DFT results

Calculations on Ga4CuLa (Cmcm, orthorhombic) with r2SCAN meta-GGA yield an absorptive part of the interband relative permittivity at 0.5 eV of 128, an absorptive part of the interband relative permittivity at 0.75 eV of 80, an absorptive part of the interband relative permittivity at 1 eV of 54, an absorptive part of the interband relative permittivity at 1.25 eV of 40, an absorptive part of the interband relative permittivity at 1.5 eV of 33 and an absorptive part of the interband relative permittivity at 2 eV of 25.